{"compound": "Y2O2(O2)", "space_group": "C2/m", "system": "start: r²SCAN", "method": "GW (G₀W₀@r2SCAN)", "theoretical band gap [eV]": 6.41}
{"compound": "Hg2USe2", "space_group": "C2/m, no. 12", "method": "r2SCAN+rVV10", "magnetisation [T]": 0.21, "spin polarisation at Fermi level [%]": 69}
{"compound": "BaNd2CuO5", "space_group": "P4/mbm, no. 127", "method": "r2SCAN and HSE06", "highest polar longitudinal frequency [cm-1]": 652}
{"compound": "Zr2MnZn6", "space_group": "P-3m1", "method": "DFT-r2SCAN", "quadrupole coupling size (Mn) [MHz]": 12.3, "highest NQR line (Mn) [MHz]": 3.69, "field gradient Vzz (Zn) [×10²¹ V/m²]": 2.27, "field gradient's asymmetry (Zn)": 0.29, "quadrupole coupling size (Zn) [MHz]": 6.69, "highest NQR line (Zn) [MHz]": 1.97}
{"compound": "Ti3S2SeTe3", "space_group": "R3", "method": "HSE06+D3(BJ)", "theoretical band gap [eV]": 0.00}
{"compound": "La2Si2O7", "space_group": "P21/c", "method": "DFT-r2SCAN", "elastic constant (C11) [GPa]": 131, "elastic constant (C12) [GPa]": 102, "elastic constant (C13) [GPa]": 80.0, "elastic constant (C22) [GPa]": 243, "elastic constant (C23) [GPa]": 99.8, "elastic constant (C33) [GPa]": 166}
{"compound": "double perovskite Sr2CaTeO6", "method": "DFT-r2SCAN", "gap slope with pressure [meV/GPa]": 71.2, "theoretical gap slope with log volume [eV]": -8.61, "theoretical least direct gap slope with log volume [eV]": -8.54, "hydrostatic bulk modulus [GPa]": 121}
{"compound": "ThMn3Al2", "space_group": "Cmmm", "system": "(110) surface", "method": "DFT-r2SCAN", "adsorption energy of whole N2 in r2SCAN [eV]": -0.49}
{"compound": "BaCr2RuO6", "space_group": "Pnma, no. 62", "method": "r2SCAN+U", "density [g/cm³]": 5.19, "energy above competing phases [meV/atom]": 36}
{"compound": "AgCu2PS4", "space_group": "I-42m", "system": "electrons", "method": "r2SCAN with spin–orbit coupling", "highest power factor over relaxation time (300 K) [×10¹⁰ W/(m K² s)]": 8.8, "highest power factor over relaxation time (600 K) [×10¹⁰ W/(m K² s)]": 26, "highest power factor over relaxation time (900 K) [×10¹⁰ W/(m K² s)]": 43}
{"compound": "Co2HfGe2", "space_group": "I4/mmm, no. 139", "method": "DFT-r2SCAN", "lattice constant a [Å]": 3.772, "lattice constant c [Å]": 9.926, "density [g/cm³]": 10.38, "mean distance to the nearest neighbour [Å]": 2.408}
{"compound": "MgGaCrO4", "space_group": "P4122", "method": "r2SCAN+U", "elastic constant (C11) [GPa]": 317, "elastic constant (C12) [GPa]": 93.9, "elastic constant (C13) [GPa]": 150, "elastic constant (C33) [GPa]": 253, "elastic constant (C44) [GPa]": 109, "elastic constant (C66) [GPa]": 53.9}
{"compound": "SnMoO2", "space_group": "P2/c, no. 13", "method": "r2SCAN+U", "elastic constant (C44) [GPa]": 34.0, "elastic constant (C55) [GPa]": 38.9, "elastic constant (C66) [GPa]": 36.5, "elastic constant (C15) [GPa]": 34.0, "elastic constant (C25) [GPa]": -6.5, "elastic constant (C35) [GPa]": 3.9}
{"compound": "ordered Cd0.25Zn0.75S", "space_group": "P-43m, no. 215", "system": "temp. 600 K", "method": "DFT-r2SCAN", "cubic forces at classical thermal displacements percent of harmonic": 29, "four phonon percent of heat carrying phonons scattering": 31, "tunnelling percent of conductivity": 3}
{"compound": "cubic SrMn7O12", "method": "r2SCAN+U", "shear modulus [GPa]": 83, "Young's modulus [GPa]": 219}
{"compound": "Ag2Al2SeS3", "space_group": "C2, no. 5", "method": "DFT-r2SCAN", "electron mass (at 23° from the normal to the ab plane) [m_e]": 0.22, "electron mass (along b) [m_e]": 0.24, "electron mass (at 23° from a) [m_e]": 0.24}
{"compound": "SnHg3Se4", "space_group": "Pmn2_1, no. 31", "system": "(110) surface, 11.4 Å thick film", "method": "rev-vdW-DF2", "surface electron affinity [eV]": 3.68}
{"compound": "CaZnAl", "space_group": "C2/m", "method": "DFT-r2SCAN", "nearest neighbours (Zn–Al) [Å]": 2.62, "nearest neighbours (Ca–Zn) [Å]": 3.10}
{"compound": "Sc5GaAl4", "space_group": "P4/mmm", "method": "DFT-r2SCAN", "shear modulus [GPa]": 44.1, "Young's modulus [GPa]": 112, "Poisson ratio": 0.27, "density [g/cm³]": 3.51, "hydrostatic bulk modulus [GPa]": 81.5, "universal anisotropy index": 6.6}
{"compound": "Mn2RhO6", "space_group": "P-31m, no. 162", "method": "r2SCAN+U+rVV10", "mean Bader charge (Mn) [e]": 1.99, "mean Bader charge (Rh) [e]": 1.63, "mean Bader charge (O) [e]": -0.93}
{"compound": "ScV2B6", "space_group": "P6/mmm, no. 191", "system": "neutral Sc-on-vanadium antisite defect (Sc_V), 27-atom simulation cell", "method": "DFT-r2SCAN", "mean outward shift of the defect site's first shell of neighbours [Å]": 0.033, "largest shift of a host atom [Å]": 0.038}
{"compound": "CrCo2Zn2", "space_group": "I4/mmm, no. 139", "method": "DFT-r2SCAN", "reflectance (450 nm) [%]": 60, "reflectance (550 nm) [%]": 57, "reflectance (633 nm) [%]": 57, "reflectance (650 nm) [%]": 56}
{"compound": "HfZnGa6", "space_group": "P4/mmm, no. 123", "method": "DFT-r2SCAN", "resistivity times mean free path along worst axis [×10⁻¹⁶ Ω m²]": 13.6}
{"compound": "LaSnSbO6", "space_group": "P312, no. 149", "method": "r2SCAN shifted to the HSE06 gap", "refractive index at long wavelengths": 1.87, "electronic permittivity": 3.50, "refractive index at 589 nm": 1.90, "birefringence at long wavelengths": 0.027, "birefringence at 589 nm": 0.028, "Abbe number": 44}
{"compound": "Sc2AsTe", "space_group": "R-3m, no. 166", "system": "wavelength: 633, thickness: 10", "method": "DFT-r2SCAN", "least plasma energy over polarisations [eV]": 2.58, "ratio of the second-greatest to the greatest of the three principal plasma energies": 1, "width of the clear window above the lowest plasmon [eV]": 0.00, "reflectance at 633 nm [%]": 32, "plasmonic quality −ε1/ε2 at 633 nm": 0.00, "lightness L*": 63}
{"compound": "C9H7BrCl3N3", "space_group": "P2_1, no. 4", "method": "r2SCAN+rVV10", "electrons per atom (filled shells, Br 4p)": 5.0, "band centre from the valence band top (filled shells, Br 4p) [eV]": -2.91, "electrons per atom (filled shells, Cl 3p)": 5.0, "band centre from the valence band top (filled shells, Cl 3p) [eV]": -3.49}
{"compound": "Cs2AgScF6", "space_group": "Fm-3m, no. 225", "method": "DFT-r2SCAN", "distance to the next valence band [eV]": 0.00}
{"compound": "ordered ZnTe0.75Se0.25", "space_group": "I-42m, no. 121", "method": "r2SCAN+rVV10", "magnetic moment [μB per atom]": 0.00}
{"compound": "MnIrSn", "space_group": "F-43m", "method": "r2SCANh", "spin moment of Mn [μB]": 4.10}
{"compound": "amorphous Ge32Sb15Te53", "method": "r2SCAN+rVV10", "remark": "a learned potential made the glass", "harmonic heat capacity (100 K) [J/(g K)]": 0.185, "harmonic heat capacity (150 K) [J/(g K)]": 0.206, "harmonic heat capacity (200 K) [J/(g K)]": 0.215, "harmonic heat capacity (250 K) [J/(g K)]": 0.220, "harmonic heat capacity (300 K) [J/(g K)]": 0.222, "harmonic heat capacity (400 K) [J/(g K)]": 0.225}
{"compound": "Rb2B4O7", "space_group": "P-1", "method": "r2SCAN with spin–orbit coupling", "r2SCAN gap with the coupling [eV]": 5.28}
{"compound": "Rb2BiPuS4", "space_group": "P2/m, no. 10", "method": "r2SCAN+rVV10 shifted to the HSE06 gap", "refractive index at 589 nm (perpendicular to the ab plane)": 2.27, "refractive index at 589 nm (along a)": 2.47, "refractive index at 589 nm (along b)": 2.52}